First-principles data

Si with 4×10¹⁴ cm⁻³ Al at +0.4% strain; VASP (r2SCAN) (remark: the next with an even envelope); separation from the next energy level 29.5 meV
B-doped Si (1×10¹³ cm⁻³) under +0.44% strain; VASP (PBEsol) (remark: the next with an even envelope); separation from the next energy level 25.9 meV
InP (dopant: C, doping level: 3×10¹³/cm³, strain: −0.55%); VASP (r2SCAN) (remark: the next with an even envelope); separation from the next energy level 17.2 meV